First-principles data

At the r2SCAN+rVV10 level, HfNbS2Te2 [P3m1, no. 156] shows a unit-cell volume (6 atoms) of 150.9 Å³ and a volume per atom of 25.16 Å³.
According to r²SCAN, A15 V3Ir [Pm-3n] has a volume of the unit cell of 107.9 Å³ and a number of formula units Z of 2.
According to rev-vdW-DF2, YGa3 [Pm-3m, no. 221] has a conventional cell volume of 76.80 Å³, a number of atoms in the cell of 4 and a volume per atom of 19.20 Å³.
At the r2SCAN+rVV10 level, Na2Se2 [P6_3/mmc, no. 194] shows a unit cell volume of 197.7 Å³ and a number of formula units Z of 2.
At the SevenNet-l3i5 (machine-learned potential) level, Cu4Ag3Sn3 [P3m1, no. 156] shows a volume of the unit cell (10 atoms) of 193.7 Å³.
According to CHGNet 0.3.0+D3(BJ) (machine-learned potential), HfSnS4 [P-3m1, no. 164] has a unit cell volume of 131.2 Å³, a number of atoms in the cell of 6 and a volume per atom of 21.87 Å³.
According to HSE, CaPd2Ag4 [I4/mmm, no. 139] has a conventional cell volume of 264.8 Å³ and a number of formula units Z of 2.
According to SevenNet-0 (machine-learned potential), V3Rh2Pt [P4/mmm, no. 123] has a cell volume (6 atoms) of 83.64 Å³.
According to PET-OMat-S (machine-learned potential), Ta3Zn [Pm-3n] has a unit cell volume (Z = 2) of 139.1 Å³.
At the r²SCAN level, CaMg2In2N4 [Cm, no. 8] shows a unit cell volume (18 atoms) of 259.3 Å³.
According to GGA-PBEsol, Be3ZnSeTe3 [Pmm2, no. 25] has a unit-cell volume (Z = 1) of 176.7 Å³.
At the r²SCAN level, FeAu5 [C2/m, no. 12] shows a cell volume V (Z = 2) of 203.0 Å³.
At the PBE+U level, NaCr4Mn3O12 [Im-3, no. 204] shows a unit cell volume (Z = 2) of 410.4 Å³.
According to DFT-LDA, Ca3P2O8 [R-3m, no. 166] has a cell volume (hexagonal axes) of 421.1 Å³ and a number of formula units Z of 3.
At the GGA-PBE level, CrGa2O4 [Fd-3m, no. 227] (remark: not the ground state) shows a unit cell volume (56 atoms) of 622.8 Å³.
According to rVV10, C4H6N4O3Se2 [P-1] has a unit cell volume of 428.0 Å³, a number of atoms in the cell of 38 and a volume per atom of 11.26 Å³.
According to r2SCAN+rVV10, γ-PtBi2 has a unit-cell volume (9 atoms) of 234.1 Å³ and a volume per atom of 26.01 Å³.
At the DFT-LDA level, Ga2AlBSb4 [P-42m] shows a cell volume of 200.2 Å³ and a number of formula units Z of 1.
At the SG4 level, Zr4VC3N2 [R-3m, no. 166] shows a cell volume (hexagonal axes, Z = 3) of 346.1 Å³.
According to MS2, CuAu-ordered CuInS2 has a unit cell volume of 85.01 Å³ and a number of atoms in the cell of 4.
According to MACE-MPA-0 (machine-learned potential), Sr2Ag2CoO2Se2 [I4/mmm] has a unit cell volume (18 atoms) of 337.9 Å³.
At the rev-vdW-DF2 level, SnMoS4 [P3m1, no. 156] shows a unit cell volume (6 atoms) of 122.4 Å³.
At the HSE level, Ba2GeH4 [Fmm2, no. 42] shows a unit cell volume of 538.7 Å³ and a number of atoms in the cell of 28.
At the GGA-PBEsol level, AgLaPt [P4/nmm] shows a volume of the unit cell of 131.1 Å³, a number of formula units Z of 2 and a volume per atom of 21.85 Å³.